First-principles data

Calculations on dialuminum triselenide in No. 29 with HSEsol yield a cell volume V of 1062 Å³ and a number of formula units Z of 8.